Simulation summary

compound	space group	theory	result
ordered Mg₀.₅Zn₀.₅Se	R3m, no. 160	r²SCAN+rVV10	shear modulus 21.7 GPa; tensile modulus 57.8 GPa; Poisson ratio 0.33; D_calc 4.25 g cm⁻³; B 58.0 GPa; universal elastic anisotropy (AU) 1.0
Pb₂O₃	P2₁/c, no. 14	r²SCAN+rVV10	shear modulus 39 GPa; tensile modulus 101 GPa